Simulation summary

| Crystal | Symmetry | Theory | Remark | ΔH_mix relative to ZnTe (F-43m) and HgTe (F-43m) [meV atom⁻¹] |
|---|---|---|---|---|
| ordered Zn0.25Hg0.75Te | P-43m | PBEsol+D3(BJ) | doubtful: it includes the strain energy of another functional's geometry | 8.251 |